Computed values

* Ni<sub>3</sub>NbMg<sub>2</sub>As<sub>3</sub> (space group Imm2, No. 44): r²SCAN volume of the conventional unit cell 280.8 Å³, number of atoms in the cell 18
* W<sub>2</sub>Ta (space group Fmmm, No. 69): MACE-MPA-0 (machine-learned potential) unit-cell volume 201.2 Å³, number of formula units Z 4, volume per atom 16.77 Å³
* C18H4Cl4As4S4 (space group P-1): PET-OMat-S+D3(BJ) (machine-learned potential) volume of the unit cell 529.1 Å³, number of formula units Z 1
* Pd3Ga (space group P63/mmc): r²SCAN unit cell volume 117.5 Å³, number of atoms in the cell 8